{"formula": "SrPt3", "sg": "R-3m", "xc": "r2SCAN", "density of states at the Fermi level with spin-orbit coupling [per eV per atom]": 0.55}
{"formula": "Li2Ga2STe3", "sg": "C2", "xc": "r2SCAN", "theoretical density [g cm⁻³]": 4.333, "⟨d_NN⟩ [Å]": 2.463, "lattice constant a [Å]": 12.77, "b lattice parameter [Å]": 6.258, "lattice parameter c [Å]": 6.104, "lattice parameter β (conventional cell) [deg]": 116.7}
{"formula": "Ba2GaNbO6", "sg": "Fm-3m", "case": "-3% biaxial strain in the (111) plane", "xc": "PBEsol", "calculated band-gap energy [eV]": 3.37}
{"formula": "K2Zn2Si8O19", "sg": "C2", "xc": "r2SCAN", "energy separation ΔE to the next valence band [eV]": 0.01}
{"formula": "Ba6AmCl2F12", "sg": "P-6", "xc": "r2SCAN", "E_above_hull [meV/atom]": 6, "cohesive energy of the solid [eV per atom]": 5.28, "theoretical density [g cm⁻³]": 5.67, "formation energy with SOC [eV per atom]": -3.955}
{"formula": "Ta4InC2As", "sg": "P-6m2", "xc": "HSE06", "calculated band-gap energy [eV]": 0.00}
{"formula": "trirutile Cr2TeO6", "case": "at 300 K", "xc": "r2SCAN+U", "frequency below which phonons contribute 50% of κ_L [1/cm]": 100, "frequency below which phonons contribute 90% of κ_L [1/cm]": 242}
{"formula": "GaAl2Sb3", "sg": "Imm2", "xc": "PBEsol", "wavenumber of the lowest-lying optical phonon at the Brillouin zone centre (negative if imaginary) [1/cm]": 56.04, "orientation-averaged phonon thermal conductivity at room temperature [W m-1 K-1]": 34.04, "orientation-averaged phonon thermal conductivity at room temperature for isotopically pure material [W m-1 K-1]": 34.72}
{"formula": "zinc-blende beryllium monosulfide", "sg": "F-43m", "xc": "PET-OMat-S+D3(BJ) (machine-learned potential)", "orientation-averaged phonon thermal conductivity at room temperature [W m-1 K-1]": 218.3, "orientation-averaged phonon thermal conductivity at room temperature for isotopically pure material [W m-1 K-1]": 242.6}
{"formula": "Ta2Nb5Mo", "sg": "I4/mmm", "xc": "r2SCAN", "partial DOS of Ta 5d states at E_F per eV and Ta atom": 1.10, "partial DOS of Nb 4d states at E_F per eV and Nb atom": 1.05, "partial DOS of Mo 4d states at E_F per eV and Mo atom": 0.86}
{"formula": "Fr4PuO5", "sg": "I4", "xc": "r2SCAN+U", "maximum local spin magnetic moment μ_spin within a sphere [μ_B]": 1.97}
{"formula": "AgAlS2(101)/CuInS2(101) junction, fit 2", "xc": "r2SCAN+rVV10 with dielectric-dependent hybrid r2SCAN band edges", "remark": "this method missed its lab check", "hole barrier from the film into the substrate [eV]": -1.26, "electron barrier from the substrate into the film [eV]": 1.39}
{"formula": "KBeP", "sg": "Pnma", "xc": "r2SCAN", "mean Bader atomic volume of potassium [Å³]": 22.1, "mean Bader atomic volume of beryllium [Å³]": 2.7, "mean Bader atomic volume of phosphorus [Å³]": 43.1}
{"formula": "amorphous Sn–Zn–Hf–O (22.5 at.% Sn, 8.7 at.% Zn, 5.1 at.% Hf and 63.8 at.% O)", "xc": "r2SCAN+rVV10", "remark": "a learned potential made the glass", "mass per unit volume [g cm⁻³]": 6.86}
{"formula": "CsTiSeS2", "sg": "P-1", "xc": "r2SCAN+rVV10", "magnitude of the Ti quadrupole coupling constant [MHz]": 13.6, "highest-frequency Ti NQR line [MHz]": 2.69, "main component V_zz of the EFG tensor at Se [×10²¹ V/m²]": 48.8, "EFG asymmetry (Se)": 0.16}
{"formula": "C5H9EuN2O8", "sg": "C2221", "xc": "r2SCAN+rVV10", "main component V_zz of the EFG tensor at N [×10²¹ V/m²]": -5.20, "EFG asymmetry (N)": 0.45, "magnitude of the N quadrupole coupling constant [MHz]": 2.57, "highest-frequency N NQR line [MHz]": 2.22}